Calculated properties

| Crystal | Functional | Remark | Result |
|---|---|---|---|
| ML Sb2Te3 contacted by 1T-TaS2 | r2SCAN+rVV10 | - | rigid work of separation 0.296 J/m^2; equilibrium interlayer distance deq 3.31 Å; work function Φ of the contact 5.20 eV; E_vac(with sheet) − E_vac(without sheet) -0.323 eV |
| monolayer Bi2Se3 on Os(0001) | r2SCAN+rVV10 | the sheet didn't stay whole | rigid work of separation 3.675 J/m^2; equilibrium interlayer distance deq 2.175 Å; work function Φ of the contact 5.486 eV; E_vac(with sheet) − E_vac(without sheet) -0.274 eV |
| ML WSSe (S side down) contacted by NbSe2 | r2SCAN+rVV10 | - | rigid work of separation 0.303 J/m^2; equilibrium interlayer distance deq 3.34 Å; work function Φ of the contact 5.75 eV; E_vac(with sheet) − E_vac(without sheet) -0.971 eV |
| ML MoTe2 contacted by VS2 | r2SCAN+rVV10 | - | rigid work of separation 0.343 J/m^2; equilibrium interlayer distance deq 3.44 Å; work function Φ of the contact 5.68 eV; E_vac(with sheet) − E_vac(without sheet) -0.659 eV |
| ML InSe contacted by MoSi2(110) | r2SCAN+rVV10 | - | rigid work of separation 0.758 J/m^2; equilibrium interlayer distance deq 2.69 Å; work function Φ of the contact 4.14 eV; E_vac(with sheet) − E_vac(without sheet) 0.232 eV |
| ML WSi2N4 contacted by Bi(0001) | r2SCAN+rVV10 | - | rigid work of separation 0.248 J/m^2; equilibrium interlayer distance deq 3.54 Å; work function Φ of the contact 3.92 eV; E_vac(with sheet) − E_vac(without sheet) -0.238 eV |
| ML MoSSe (S side down) contacted by In(001) | r2SCAN+rVV10 | - | rigid work of separation 0.445 J/m^2; equilibrium interlayer distance deq 3.066 Å; work function Φ of the contact 4.087 eV; E_vac(with sheet) − E_vac(without sheet) -0.099 eV |
| ML MoSe2 contacted by Bi(0001) | r2SCAN+rVV10 | - | rigid work of separation 0.291 J/m^2; equilibrium interlayer distance deq 3.333 Å; work function Φ of the contact 4.035 eV; E_vac(with sheet) − E_vac(without sheet) 0.058 eV |
| ML HfSe2 contacted by Ru(0001) | r2SCAN+rVV10 | - | rigid work of separation 1.39 J/m^2; equilibrium interlayer distance deq 2.34 Å; work function Φ of the contact 5.07 eV; E_vac(with sheet) − E_vac(without sheet) -0.206 eV |
| ML GaSe contacted by Nb(110) | r2SCAN+rVV10 | the sheet didn't stay whole | rigid work of separation 3.44 J/m^2; equilibrium interlayer distance deq 2.19 Å; work function Φ of the contact 4.71 eV; E_vac(with sheet) − E_vac(without sheet) 0.0137 eV |
| monolayer HfSe2 on Al(100) | r2SCAN+rVV10 | - | rigid work of separation 0.376 J/m^2; equilibrium interlayer distance deq 3.068 Å; work function Φ of the contact 4.448 eV; E_vac(with sheet) − E_vac(without sheet) 0.528 eV |
| monolayer MoTe2 on Mg(10-10) | r2SCAN+rVV10 | - | rigid work of separation 0.517 J/m^2; equilibrium interlayer distance deq 2.879 Å; work function Φ of the contact 3.795 eV |